Simulation summary

formula & symmetry & functional & remark & result \\
\hline
Y$_{2}$ZnFe$_{3}$ & R-3m, rhombohedral & HISS & doubtful & cell volume (hexagonal axes) 350.3 Å³; number of atoms in the cell 18 \\
NbIBr$_{3}$ & P-1, triclinic & r²SCAN & - & volume of the conventional unit cell (10 atoms) 332.0 Å³ \\
Hf$_{3}$TiBi$_{2}$As$_{2}$ & P3m1, trigonal & HSE06 & - & volume of the unit cell 172.7 Å³; number of atoms in the cell 8 \\
GeSi5 & R32 & r²SCAN & - & unit-cell volume (hexagonal axes, Z = 6) 739.1 Å³ \\
Mg$_{3}$O$_{2}$S & C2/m, monoclinic & r2SCAN+rVV10 & - & unit cell volume (Z = 24) 1974 Å³ \\
HfTaCrN$_{3}$ & Imm2, orthorhombic & SevenNet-0 (machine-learned potential) & - & volume of the unit cell 127.6 Å³; number of formula units Z 2 \\
SrY$_{4}$In$_{5}$ & P4/mmm, tetragonal & PBE & - & volume of the conventional unit cell 280.7 Å³; number of formula units Z 1 \\
ZrV$_{3}$P$_{2}$ & I4mm, tetragonal & LDA & - & cell volume 163.5 Å³; number of formula units Z 2; volume per atom 13.62 Å³ \\
Zn$_{2}$NiF$_{6}$ & C2/m, monoclinic & r2SCAN+U & - & unit cell volume 216.5 Å³; number of formula units Z 2; volume per atom 12.03 Å³ \\
Sr$_{2}$Zn$_{3}$Al & Cm, monoclinic & HSE06 & - & unit cell volume (Z = 2) 298.5 Å³ \\
Mn$_{3}$CdN & Pm-3m, cubic & PET-OMat-S (machine-learned potential) & not the ground state & unit cell volume 64.70 Å³; number of formula units Z 1 \\
Ti$_{2}$NbFe$_{2}$Pd & I4/mmm, tetragonal & MACE-MPA-0 (machine-learned potential) & - & unit cell volume 343.9 Å³; number of formula units Z 4 \\
ZnRuPd$_{6}$ & P4/mmm, tetragonal & r²SCAN & doubtful: the run may have ended in a false, metastable or unconverged electronic or spin state & unit cell volume 116.8 Å³; number of formula units Z 1; volume per atom 14.59 Å³ \\
Ba$_{2}$ZrMnO$_{6}$ & Fm-3m, cubic & HSE06 & not the ground state & unit-cell volume 520.8 Å³; number of formula units Z 4; volume per atom 13.02 Å³ \\
Cd$_{2}$PI & P3m1, trigonal & LDA & - & unit cell volume (Z = 1) 117.6 Å³ \\
Ta$_{3}$AlC & Cmcm, orthorhombic & r²SCAN & - & volume of the unit cell (20 atoms) 295.4 Å³ \\
HfZrTaTe$_{6}$ & Cm, monoclinic & rVV10 & - & cell volume (Z = 2) 555.6 Å³; volume per atom 30.87 Å³ \\
lanthanum oxyselenide & P-3m1, trigonal & SevenNet-l3i5 (machine-learned potential) & - & unit-cell volume (Z = 1) 104.5 Å³ \\
AgIn$_{4}$ & C2/m, monoclinic & HSE06 & - & cell volume 242.9 Å³; number of formula units Z 2; volume per atom 24.29 Å³ \\
Si2GeSn & Pmm2 & rev-vdW-DF2 & - & conventional cell volume (4 atoms) 99.39 Å³ \\
Mn$_{2}$Co$_{2}$Ir$_{2}$GaAl & P-4m2, tetragonal & r²SCAN & - & unit cell volume 104.6 Å³; number of atoms in the cell 8 \\
Sb$_{3}$As & R-3m, rhombohedral & SCAN & - & cell volume V (hexagonal axes, Z = 6) 684.3 Å³ \\
MgS$_{2}$ & Pnnm, orthorhombic & r²SCAN & - & cell volume V 116.6 Å³; number of atoms in the cell 6 \\
InGaSe$_{2}$ & R3m, rhombohedral & LDA & - & volume of the conventional unit cell (hexagonal axes) 257.9 Å³; number of formula units Z 3; volume per atom 21.49 Å³ \\
EuPd2AuSb & P4/nmm & r²SCAN & - & cell volume 217.4 Å³; number of formula units Z 2 \\
RhAl3 & P63/mmc & LDA & - & volume of the unit cell 118.9 Å³; number of formula units Z 2 \\
CuGeON & Pmc2$_{1}$, orthorhombic & r²SCAN & - & unit-cell volume (8 atoms) 105.4 Å³ \\
RbTlI$_{2}$Br$_{2}$ & I4mm, tetragonal & r²SCAN & - & volume of the conventional unit cell (12 atoms) 512.4 Å³; volume per atom 42.70 Å³ \\
Pb$_{2}$CdSnTe$_{4}$ & R3m, rhombohedral & r²SCAN & - & conventional cell volume (hexagonal axes, Z = 3) 779.0 Å³; volume per atom 32.46 Å³ \\
BAl$_{3}$P$_{2}$As$_{2}$ & Cmm2, orthorhombic & PBEsol & - & unit cell volume (Z = 2) 306.4 Å³ \\
Ti2PtN & Cmcm & r²SCAN & - & unit cell volume 202.1 Å³; number of atoms in the cell 16; volume per atom 12.63 Å³ \\
Tl4Hg3F4 & Pmm2 & optB86b-vdW & - & volume of the conventional unit cell 269.4 Å³; number of formula units Z 1; volume per atom 24.49 Å³ \\